Simulation summary

According to r²SCAN, TiAu2 [I4/mmm] has a largest atomic moment of 0.66 μB, a magnetisation of 0.00 T, a size of the spin polarisation at Fermi level of 0.0 % and a lead of parallel spins over the best other order of -19 meV per magnetic atom. According to r²SCAN, CoW2B [Cmcm] has a largest atomic moment of 1.08 μB, a magnetisation of 0.00 T, a size of the spin polarisation at Fermi level of 0.0 % and a lead of parallel spins over the best other order of -21 meV per magnetic atom. At the r²SCAN level, V2Cr3TlS8 [Cm] shows a largest atomic moment of 2.71 μB, a magnetisation of 0.00 T and a lead of parallel spins over the best other order of -16 meV per magnetic atom. At the r2SCAN+U level, Mn3O2F2 [C2/m] (remark: the magnetic order is undecided) shows a largest atomic moment of 4.18 μB, a magnetisation of 0.65 T and a lead of parallel spins over the best other order of -66.9 meV per magnetic atom. At the r²SCAN level, Co2Mo2NbB5 [Cmcm] shows a largest atomic moment of 0.56 μB, a magnetisation of 0.00 T, a size of the spin polarisation at Fermi level of 0.0 % and a lead of parallel spins over the best other order of -1 meV per magnetic atom. According to r2SCAN+U, Mn4Ba3O9 [P-6m2] (remark: the magnetic order is undecided) has a largest atomic moment of 4.27 μB, a magnetisation of 0.33 T and a lead of parallel spins over the best other order of -61 meV per magnetic atom. According to GGA-PBE, TlFeBr3 [Amm2] has a largest atomic moment of 3.40 μB, a magnetisation of 0.00 T and a lead of parallel spins over the best other order of -18 meV per magnetic atom. At the r2SCAN+U level, Ba4Mn2Nb2O11 [Pm] shows a largest atomic moment of 3.90 μB, a magnetisation of 0.00 T and a lead of parallel spins over the best other order of -105 meV per magnetic atom. According to r2SCAN+U, NiKO2 [C2/m] has a largest atomic moment of 1.04 μB, a magnetisation of 0.00 T and a lead of parallel spins over the best other order of -6 meV per magnetic atom. At the r2SCAN+U level, Co4Cs3O8 [P2] shows a largest atomic moment of 2.90 μB, a magnetisation of 0.04 T and a lead of parallel spins over the best other order of -376 meV per magnetic atom. At the GGA-PBE level, Gd [P6/mmm] shows a largest atomic moment of 7.30 μB, a magnetisation of 0.00 T, a size of the spin polarisation at Fermi level of 0.0 % and a lead of parallel spins over the best other order of -13 meV per magnetic atom. When Gd (hcp, P63/mmc) is measured, the saturation magnetisation is 2.589 T. When Gd (phase not stated) is measured, the ordered moment is 7 μB (for Gd, 4.2 K, neutron diffraction). At the r²SCAN level, V7O15 [P1] (remark: the magnetic order is undecided) shows a largest atomic moment of 1.27 μB, a magnetisation of 0.11 T, a size of the spin polarisation at Fermi level of 100 % and a lead of parallel spins over the best other order of -5 meV per magnetic atom. According to r2SCAN+U, Mo3FeO6 [Pc] (remark: the magnetic order is undecided) has a largest atomic moment of 3.33 μB, a magnetisation of 0.00 T and a lead of parallel spins over the best other order of -62.1 meV per magnetic atom. At the r²SCAN level, CoZnSe2 [P-4m2] shows a largest atomic moment of 2.30 μB, a magnetisation of 0.00 T and a lead of parallel spins over the best other order of -147 meV per magnetic atom. According to r²SCAN, IrSr2N2 [I4/mmm] has a largest atomic moment of 0.21 μB, a magnetisation of 0.00 T, a size of the spin polarisation at Fermi level of 0.0 % and a lead of parallel spins over the best other order of -4.9 meV per magnetic atom. At the r²SCAN level, Ni2Rb3O4 [Cmcm] shows a largest atomic moment of 0.35 μB, a magnetisation of 0.07 T, a size of the spin polarisation at Fermi level of 100 % and a lead of parallel spins over the best other order of 0.0 meV per magnetic atom.